Calculated properties

formula & space group & functional & remark & result \\
\hline
FePO$_4$ & P$\bar{1}$, no. 2 & r2SCAN+U & - & unit cell volume (Z = 2) 139.2 Å³ \\
AgHgNO3 & P21/m & HSE06+D3 & - & unit cell volume 193.8 Å³; number of atoms in the cell 12 \\
BiTaO4 & P2/c & optPBE-vdW & - & unit cell volume 165.8 Å³; number of formula units Z 2 \\
La2Al2I & P63/mmc & GGA-PBE & - & unit cell volume (Z = 2) 296.8 Å³; volume per atom 29.68 Å³ \\
BN & P6$_3$/mmc, no. 194 & r2SCAN+rVV10 & - & unit cell volume 37.88 Å³; number of atoms in the cell 4 \\
Rb3Ag2CrBr9 & P-3m1 & r2SCAN+U+rVV10 & - & unit cell volume 449.4 Å³; number of formula units Z 1 \\
Hg$_2$HfZrSi$_2$ & P$\bar{3}$m1, no. 164 & SevenNet-l3i5 (machine-learned potential) & doubtful: it relaxed to a cell whose proportions differ from the given one's by over 8% & unit cell volume 116.2 Å³; number of formula units Z 1; volume per atom 19.37 Å³ \\
AlPS2Se2 & P1 & MACE-MPA-0 (machine-learned potential) & - & unit cell volume 153.6 Å³; number of atoms in the cell 6 \\
Ta$_2$RhSi$_2$ & P4/mbm, no. 127 & GGA-PBEsol & - & unit cell volume (10 atoms) 146.2 Å³ \\
Ga$_2$AlN$_2$P & P6$_3$mc, no. 186 & rev-vdW-DF2 & - & unit cell volume 170.2 Å³; number of formula units Z 2 \\
Tl$_4$As$_3$Bi & P$\bar{4}$3m, no. 215 & HSE & - & unit cell volume 263.5 Å³; number of atoms in the cell 8 \\
Pb3HgTe4 & R-3m & GFN1-xTB (tight binding) & - & unit cell volume (hexagonal axes) 706.2 Å³; number of atoms in the cell 24 \\
Fe$_5$Al$_4$Si & P4/mmm, no. 123 & MACE-MPA-0 (machine-learned potential) & - & unit cell volume (Z = 1) 113.4 Å³ \\
ScAgNiGa & P$\bar{6}$m2, no. 187 & r²SCAN & - & unit cell volume (8 atoms) 131.0 Å³ \\
CsSiPTe & C2, no. 5 & r2SCAN+rVV10 & - & unit cell volume (16 atoms) 551.0 Å³; volume per atom 34.44 Å³ \\
LaYSc2O6 & Fm-3m & GGA-PBEsol & - & unit cell volume 513.0 Å³; number of atoms in the cell 40; volume per atom 12.82 Å³ \\